{"compound": "Ba1 Cd1 F1 P1", "space_group": "No. 129", "method": "DFT-r2SCAN", "remark": "the doped crystal may be unstable", "r2SCAN electron-phonon coupling constant λ at a doping of 0.05 electrons per atom": 0.62, "logarithmic moment ω_log of the r2SCAN Eliashberg spectral function at a doping level of 0.05 e⁻/atom [meV]": 10.1, "superconducting Tc from an anisotropic r2SCAN calculation with 0.05 extra electrons/atom [K]": 2.8, "r2SCAN superconducting transition temperature at a doping of 0.05 electrons per atom [K]": 2.5}